We ran r2SCAN+rVV10 on Si3PCl (space group No. 29) and found that its cell volume (Z = 4) is 444.2 Å³.
When AgBiF4 (space group No. 141) is calculated with HSE12s, the cell volume (24 atoms) is 366.4 Å³ and the volume per atom is 15.27 Å³.
When Sr2ZnO3 (space group No. 164) is calculated with hybrid DFT (HSE06), the cell volume is 86.43 Å³ and the number of formula units Z is 1.
We ran DFT (r2SCAN) on MnP-type IrSi (space group No. 62) and found that its cell volume (Z = 4) is 113.5 Å³.